Computed values

formula & space group & method & result \\
\hline
Sn$_3$GeO$_8$ & R$\bar{3}$ & PBE & volume of the conventional unit cell (hexagonal axes, 36 atoms) 392.0 Å³ \\
In$_5$P$_2$Bi$_2$Sb & C2 & r2SCAN & volume of the conventional unit cell (20 atoms) 643.6 Å³; volume per atom 32.18 Å³ \\
Y$_4$SeS$_3$ & P6$_3$/mmc & r2SCAN & volume of the conventional unit cell (16 atoms) 349.9 Å³; volume per atom 21.87 Å³ \\
CdGeP$_2$ & Cm & PBEsol & volume of the conventional unit cell (8 atoms) 182.0 Å³ \\
LiPO3 & R-3 & r2SCAN+rVV10 & volume of the conventional unit cell (hexagonal axes, 90 atoms) 1299 Å³; volume per atom 14.43 Å³ \\
Cr-Ir-Sn compound CrIr$_2$Sn & Fm$\bar{3}$m & r2SCAN & volume of the conventional unit cell (Z = 4) 248.9 Å³ \\
ScCrN2 & R-3m & r2SCAN+rVV10 & volume of the conventional unit cell (hexagonal axes) 118.8 Å³; number of atoms in the cell 12 \\
calcium silver silicide (Ca$_2$AgSi$_2$) & C2/m & r2SCAN & volume of the conventional unit cell (Z = 4) 441.0 Å³ \\
Ca-Rh-Pt-Ga compound Ca$_2$RhPt$_3$Ga$_4$ & P$\bar{4}$m2 & r2SCAN & volume of the conventional unit cell 185.2 Å³; number of atoms in the cell 10 \\
cadmium gallium sulfide (CdGa$_2$S$_4$) & P$\bar{4}$2m & PBEsol & volume of the conventional unit cell 155.0 Å³; number of atoms in the cell 7 \\
Mn-Ga-Al compound Mn$_3$Ga$_2$Al & P4/mmm & r2SCAN & volume of the conventional unit cell 84.60 Å³; number of formula units Z 1; volume per atom 14.10 Å³ \\
palladium nickel germanide (PdNiGe) & P4/nmm & r2SCAN+rVV10 & volume of the conventional unit cell (6 atoms) 80.05 Å³; volume per atom 13.34 Å³ \\